Calculations on tetragonal NiPt5Fe2 (I4/mmm) with r²SCAN (remark: another spin order may be lower) yield a total spin moment per formula unit of 9.89 μB.
With r2SCAN+U+rVV10, we obtain for Rb2CuVBr6 (P-3m1) a magnetic moment per formula unit of 2.0 μB.
Calculations on trigonal Li2Ag6Ru3IrO12 (P312) with r²SCAN yield a net moment per formula unit of 7.00 μB.
Calculations on monoclinic AgGaOS (P2_1/c) with r²SCAN yield a net magnetic moment of 0.00 μB/formula unit.
With r2SCAN+rVV10, we obtain for triclinic CuCd3AlTe5 (P1) a total spin moment of 0.00 μB per formula unit.
Calculations on CaAl2O3(TeO3) (R3) with r²SCAN yield a magnetic moment of 0.00 μB/formula unit.
Calculations on cubic MnSi4 (Im-3m) with PBEsol+SOC (remark: another spin order may be lower) yield a magnetic moment of 0.97 μB per formula unit.
With r²SCAN, we obtain for orthorhombic Ba2InBSe5 (Pmm2) a net magnetic moment of 0.00 μB per formula unit.
Calculations on hexagonal Ba2CrRuO6 (P6_3mc) with r²SCAN yield a total magnetic moment of 4.0 μB/formula unit.
With r2SCAN+rVV10, we obtain for rhombohedral Ca3ScSb3 (R3c) a magnetic moment per formula unit of 0.00 μB.
With PBE0, we obtain for KSc(SO4)2 (R3) a total spin moment of 0.00 μB/formula unit.
With HSE, we obtain for Sc4HfZrCo6 (I4/mmm) (remark: another spin order may be lower) a net magnetic moment of 2.55 μB/formula unit.
Calculations on cubic NiIr7 (Fm-3m) with r²SCAN yield a total spin moment per formula unit of 2.80 μB.
Calculations on cubic In8(BH4)I7 (F-43m) with r2SCAN+rVV10 yield a net magnetic moment of 0.00 μB per formula unit.
Calculations on tetragonal DyPt2Ge2 (I4/mmm) with r2SCAN+rVV10 (remark: 4f moments left out) yield a net moment per formula unit of 0.00 μB.
Calculations on monoclinic Tl4HgNb2O8 (C2/m) with HSE yield a net magnetic moment of 0.00 μB/formula unit.
With GGA-PBE, we obtain for tetragonal neodymium oxybromide (NdOBr) (P4/nmm) (remark: 4f moments left out) a total moment μ_tot of 0.00 μB per formula unit.
With r2SCAN+rVV10, we obtain for Pb3Er8Bi5Te24 (Cm) (remark: 4f moments left out) a total moment μ_tot of 0.00 μB per formula unit.
With r2SCAN+rVV10, we obtain for trigonal MnN2Se2 (P-3m1) (remark: another spin order may be lower) a magnetic moment of 3.00 μB per formula unit.
With r²SCAN, we obtain for NbOsAs (F-43m) a magnetic moment of 0.00 μB/formula unit.
With GGA-PBEsol, we obtain for cubic MnAuNiIn (F-43m) (remark: another spin order may be lower) a total magnetic moment of 4.01 μB per formula unit.
With r²SCAN, we obtain for HfTa4AlGe2 (I4/mcm) a magnetic moment of 0.00 μB/formula unit.
Calculations on RhCo2Ni9 (P4/mmm) with r²SCAN (remark: another spin order may be lower) yield a total magnetic moment per formula unit of 11.19 μB.
Calculations on triclinic Li6Nb2O7 (P-1) with r²SCAN yield a total magnetic moment of 0.00 μB per formula unit.